Computed values

At the DFT-HSE06 level, Zr3Ir2RhIn3 (space group P-62m) shows a calculated E_gap of 0.00 eV.

According to DFT-r2SCAN, a K-on-Sr substitution (10-fold site) in Sr3AlO4F (space group I4/mcm, #140) (substitution level 1/12) has a total spin magnetic moment of the cell of 1.001 μ_B and a highest spin moment of any atom of 0.081 μ_B.

At the r²SCAN shifted to the HSE06 gap with spin–orbit coupling level, Ba3SrTe4 (space group Cmmm, #65) shows a calculated energy difference ΔE (absorption onset minus band gap) of 0.42 eV, an energy at which direct absorption first reaches 10 per micrometre of 2.99 eV, an α_direct at λ = 589 nm of 0.022 per μm and a photovoltaic efficiency limit of a 0.5 μm film from direct optical transitions of 11.4 %.

According to DFT-r2SCAN, LaZnAsO (space group R-3m) (at 600 K) has a κ_ph of 3.3 W/m·K, a κ_lat without phonon-isotope scattering of 3.3 W/m·K, a lattice thermal conductivity including grain-boundary scattering (100 nm grains) of 2.4 W/m·K, a lattice thermal diffusivity of 1.6 mm²/s, an isochoric volumetric heat capacity of 2.08 MJ/(m³ K) and a heat-capacity-weighted relative anharmonic linewidth (% of phonon frequency) of 4.7.

At the DFT-HSE06 level, C7H6AgF3N4O3S (space group P21) shows a calculated E_gap of 4.67 eV.

At the SCAN level, In5AlN4P2 (space group P3m1, #156) shows a DOS near E_F (about ±0.4 eV) of 0.081 states/eV per atom.

At the DFT-r2SCAN level, Y2NbIr4Ge3 (space group P-4m2, #115) shows an average volume of yttrium atoms by Bader partitioning of 15.0 Å^3, an average volume of niobium atoms by Bader partitioning of 14.5 Å^3, an average volume of iridium atoms by Bader partitioning of 22.9 Å^3 and an average volume of germanium atoms by Bader partitioning of 15.1 Å^3.

At the DFT-r2SCAN level, Ni2VSe4 (space group C2/m, #12) shows a calculated E_gap of 0.00 eV.

According to DFT-r2SCAN, K2NiF4-type Sr2ZrO4 has an n-type DOS effective mass of 1.3 m_0, an electron effective density of states (Nc) at room temperature of 3.8e+19 cm^-3, an energy difference between the first and second conduction bands of 0.68 eV, an effective mass of holes of 1.7 m_0, a m*_DOS,h of 3.3 m_0 and a valence band effective density of states N_v at room temperature of 1.5e+20 cm^-3.

At the r²SCAN+U+rVV10 level, KPbCrCl6 (space group P312, #149) shows a net magnetization of 0.00 μ_B/atom.

At the DFT-r2SCAN level, defect chalcopyrite mercury gallium selenide shows a m*_DOS,e of 0.14 m_0, a hole density-of-states effective mass of 1.32 m_0, a smallest vertical gap to the next band up among states near the conduction band edge of 1.40 eV, a m*_e along the lightest axis of 0.13 m_0, an effective electron mass m_n* in the direction of largest mass of 0.22 m_0 and an energy of the lowest opposite-spin conduction state above the conduction band minimum of 0.00 eV.

At the r²SCAN+rVV10 level, Fm-3m TaN(100) on R-3m RbNdSe2(0001) shows a shortest film–substrate distance of 3.10 angstrom and an interface dipole of 0.98 eV.

At the r²SCAN+rVV10 level, a (120)-oriented surface of Zn5Te4Se (space group I-4, #82) shows a surface ionisation energy of 5.48 eV.

At the DFT-r2SCAN level, CaCuIn3 (space group I4mm, #107) shows an optical reflectivity R at 450 nm of 68 %, an optical reflectivity R at 550 nm of 59 %, an optical reflectivity R at 633 nm of 62 % and an optical reflectivity R at 650 nm of 63 %.

According to r²SCAN+rVV10, In2HfI6 (space group R-3, #148) has an EFG V_zz (In) of 0.70 ×10²¹ V/m², an asymmetry parameter η of the In EFG tensor of 0.00, an In quadrupolar coupling constant C_Q (absolute value) of 13.1 MHz, a frequency of the uppermost In NQR line of 2.19 MHz, an EFG V_zz (Hf) of 1.44 ×10²¹ V/m² and an asymmetry parameter η of the Hf EFG tensor of 0.00.

According to r²SCAN+rVV10, trigonal Sb2Te(0001) deposited on hexagonal WSe2(0001) (remark: this method failed a lab check: work of separation) has an interface separation energy of 0.276 J/m².

At the DFT-HSE06 level, Cd2SnSiAs4 (space group I-4, #82) shows a calculated direct gap E_g^dir of 0.92 eV, a calculated E_g^SOC of 0.83 eV and a calculated min. direct gap (incl. SOC) of 0.83 eV.

According to DFT-r2SCAN, GaCrS3 (space group C2/c, #15) (for T = 600 K) has a κ_ph of 3.5 W/m·K, a κ_lat without phonon-isotope scattering of 3.5 W/m·K, a lattice thermal conductivity including grain-boundary scattering (100 nm grains) of 2.0 W/m·K, a lattice thermal diffusivity of 1.7 mm²/s, an isochoric volumetric heat capacity of 2.13 MJ/(m³ K) and a heat-capacity-weighted relative anharmonic linewidth (% of phonon frequency) of 4.9.

At the DFT (LDA) level, SrIn2CdCl6 (space group R3, #146) (remark: doubtful: it relaxed to a cell whose proportions differ from the given one's by over 8%) shows a cell volume per atom of 27.5 Å³/atom.

According to DFT-r2SCAN, YAg3Sc2S6 (space group C2/m, #12) has an elastic modulus c11 of 158 GPa, an elastic modulus c12 of 37.9 GPa, an elastic modulus c13 of 51.6 GPa, an elastic modulus c22 of 94.2 GPa, an elastic modulus c23 of 27.4 GPa and an elastic modulus c33 of 66.2 GPa.

At the DFT-r2SCAN level, Mg2TiIr2 (space group Cmmm, #65) shows an orbital-resolved DOS at E_F for Ti 3d (eV⁻¹ per Ti atom) of 0.38 and an orbital-resolved DOS at E_F for Ir 5d (eV⁻¹ per Ir atom) of 0.23.

According to DFT-HSE06, La3Nb2N5Se2 (space group I4/mmm, #139) has a calculated E_gap of 0.47 eV.

At the DFT-HSE06 level, a F-on-S substitution in Cu2HgSnSeS3 (space group Cm, #8) (2a (0.89, 0, 0.77)) shows an ε(0/+) − E_v of 0.62 eV and an E_c − ε(0/+) of 0.00 eV.

At the DFT-r2SCAN level, a (010)-oriented surface of CrFeCoGe (space group Imm2, #44) (CrFeCoGe termination above CrFeCoGe) shows a directionally averaged tensile surface stress of 2.0 N/m.